Calculated properties

When a (001) film of TiRh (about 8 Å thick) is calculated with HSE06, the D(E) averaged from about 0.2 eV below to about 0.2 eV above E$_{F}$ is 0.477 states/eV per atom.

When θ-Al$_{2}$Cu (space group No. 140) is calculated with N12-SX, the D(E) averaged from about 0.2 eV below to about 0.2 eV above E$_{F}$ is 0.277 states/eV per atom.

We ran PBEsol on rocksalt CdO (-4.5% uniaxial strain along [001]) and found that its D(E) averaged from about 0.2 eV below to about 0.2 eV above E$_{F}$ is 0.133 states/eV per atom, its E(ε) − E(0) is 13.11 meV atom⁻¹ and its uniaxial stress σ (positive in tension) is -7.581 GPa.

We ran PBEsol on Ca$_{6}$Mg$_{2}$CN (space group No. 123) (at 2 GPa) and found that its D(E) averaged from about 0.2 eV below to about 0.2 eV above E$_{F}$ is 0.906 states/eV per atom.

When MoZrTiSe$_{6}$ (space group No. 8) is calculated with r²SCAN+rVV10, the D(E) averaged from about 0.2 eV below to about 0.2 eV above E$_{F}$ is 0.557 states/eV per atom.

We ran v2-sregTM on VCo (space group No. 221) (+3% uniaxial strain along [111]) and found that its D(E) averaged from about 0.2 eV below to about 0.2 eV above E$_{F}$ is 0.672 states/eV per atom, its average electron speed at the Fermi level is 2.974 10⁵ m/s, its spin polarization around the Fermi energy is 64.88 % and its largest atomic spin magnetic moment is 1.343 μB.

We ran r2SCAN on CaYCu$_{4}$ (space group No. 216) and found that its D(E) averaged from about 0.2 eV below to about 0.2 eV above E$_{F}$ is 0.534 states/eV per atom, its Hill shear modulus is 32.31 GPa, its aggregate Young's modulus Y (VRH) is 85.59 GPa, its elastic stiffness coefficient c$_{11}$ is 117.9 GPa, its elastic stiffness coefficient c$_{12}$ is 63.08 GPa and its elastic stiffness coefficient c$_{44}$ is 36.07 GPa.

When NbW2Mo (space group F-43m) is calculated with r2SCAN (remark: doubtful), the D(E) averaged from about 0.2 eV below to about 0.2 eV above E$_{F}$ is 0.392 states/eV per atom.

When VCr$_{5}$ (space group No. 65) is calculated with WC, the D(E) averaged from about 0.2 eV below to about 0.2 eV above E$_{F}$ is 0.565 states/eV per atom.

We ran vdW-DF3-opt2 on the (110) surface of Pt5Zn (space group P4/mmm) (9.7 Å film) (remark: doubtful) and found that its D(E) averaged from about 0.2 eV below to about 0.2 eV above E$_{F}$ is 1.238 states/eV per atom.

When WNi (space group No. 51) is calculated with r2SCAN, the D(E) averaged from about 0.2 eV below to about 0.2 eV above E$_{F}$ is 0.767 states/eV per atom and the average electron speed at the Fermi level is 3.638 10⁵ m/s.

We ran PBEsol on ZrSn (space group No. 63) and found that its D(E) averaged from about 0.2 eV below to about 0.2 eV above E$_{F}$ is 0.451 states/eV per atom.

We ran PBEsol on TaTiGe$_{2}$Si$_{2}$ (space group No. 5) and found that its D(E) averaged from about 0.2 eV below to about 0.2 eV above E$_{F}$ is 0.295 states/eV per atom, its Hill shear modulus is 114.5 GPa, its aggregate Young's modulus Y (VRH) is 276.9 GPa, its free-carrier plasma energy averaged over all directions is 4.306 eV, its direction-averaged resistivity scaling figure of merit (ρ$_{0λ}$) is 19.28 10⁻¹⁶ Ω m² and its isotropic Poisson ratio (VRH) is 0.209.

We ran HSEsol on La$_{3}$Rh$_{4}$Ga$_{2}$ (space group No. 12) and found that its D(E) averaged from about 0.2 eV below to about 0.2 eV above E$_{F}$ is 0.481 states/eV per atom.

When Ge3Pb5 (space group R3m) is calculated with PBEsol, the D(E) averaged from about 0.2 eV below to about 0.2 eV above E$_{F}$ is 0.241 states/eV per atom.

When CuAl7 (space group C2/m) is calculated with PBEsol, the D(E) averaged from about 0.2 eV below to about 0.2 eV above E$_{F}$ is 0.377 states/eV per atom.

We ran r²SCAN+rVV10+SOC on TaW$_{2}$Ti (space group No. 12) and found that its D(E) averaged from about 0.2 eV below to about 0.2 eV above E$_{F}$ is 1.045 states/eV per atom and its average electron speed at the Fermi level is 4.424 10⁵ m/s.

When Ru$_{2}$IrSi$_{3}$ (space group No. 123) is calculated with optB86b-vdW, the D(E) averaged from about 0.2 eV below to about 0.2 eV above E$_{F}$ is 0.511 states/eV per atom.

We ran PBEsol on Ca$_{3}$Zn$_{2}$Ga (space group No. 123) (+0.5% biaxial strain in the (100) plane) and found that its D(E) averaged from about 0.2 eV below to about 0.2 eV above E$_{F}$ is 0.528 states/eV per atom, its E(ε) − E(0) is 0.198 meV atom⁻¹ and its mean in-plane stress (negative in compression) is 0.338 GPa.

We ran WC on Sc3AlO (space group Pm-3m) (on the lattice of Sc3GaO) and found that its D(E) averaged from about 0.2 eV below to about 0.2 eV above E$_{F}$ is 0.606 states/eV per atom.

When CaPd$_{2}$SiP (space group No. 107) is calculated with r²SCAN-L, the D(E) averaged from about 0.2 eV below to about 0.2 eV above E$_{F}$ is 0.433 states/eV per atom.

When NbF$_{4}$ (space group No. 139) (+2% biaxial strain in the (001) plane) is calculated with HISS, the D(E) averaged from about 0.2 eV below to about 0.2 eV above E$_{F}$ is 0.292 states/eV per atom.

We ran HSE06 on NiAs-type AlAs (space group P63/mmc) and found that its D(E) averaged from about 0.2 eV below to about 0.2 eV above E$_{F}$ is 0.136 states/eV per atom.

When WRu$_{12}$ (001) (space group No. 204) (7.1 Å film) is calculated with PBEsol, the D(E) averaged from about 0.2 eV below to about 0.2 eV above E$_{F}$ is 1.222 states/eV per atom.

When VRuCoSi3 (space group R3m) (-1% biaxial strain in the (0001) plane) is calculated with r²SCAN+rVV10, the D(E) averaged from about 0.2 eV below to about 0.2 eV above E$_{F}$ is 0.543 states/eV per atom and the mean in-plane stress (negative in compression) is -3.398 GPa.

When the (110) surface of SrAuAg (space group Pnma) (7.9 Å film) is calculated with HSE06, the D(E) averaged from about 0.2 eV below to about 0.2 eV above E$_{F}$ is 0.375 states/eV per atom.

We ran HSE06 on Sc$_{3}$Ni$_{2}$Zn (space group No. 123) and found that its D(E) averaged from about 0.2 eV below to about 0.2 eV above E$_{F}$ is 0.440 states/eV per atom.

We ran HSE06+D3(BJ) on ReTa2S4Se2 (space group P3m1) and found that its D(E) averaged from about 0.2 eV below to about 0.2 eV above E$_{F}$ is 0.406 states/eV per atom, its spin polarization around the Fermi energy is -9.33 % and its largest atomic spin magnetic moment is 0.601 μB.

We ran r2SCAN on Mg$_{6}$AuGa (space group No. 139) and found that its D(E) averaged from about 0.2 eV below to about 0.2 eV above E$_{F}$ is 0.321 states/eV per atom.

We ran PBEsol on NbTaAl (space group No. 74) (on the lattice of NbWAl) and found that its D(E) averaged from about 0.2 eV below to about 0.2 eV above E$_{F}$ is 0.726 states/eV per atom.

When ZrCuIn (space group No. 186) (on the lattice of ZrAuIn) is calculated with vdW-DF3-opt2, the D(E) averaged from about 0.2 eV below to about 0.2 eV above E$_{F}$ is 0.466 states/eV per atom.

We ran HSE06 on WCo$_{4}$Rh$_{4}$ (space group No. 8) and found that its D(E) averaged from about 0.2 eV below to about 0.2 eV above E$_{F}$ is 0.428 states/eV per atom, its spin polarization around the Fermi energy is -29.74 % and its largest atomic spin magnetic moment is 2.226 μB.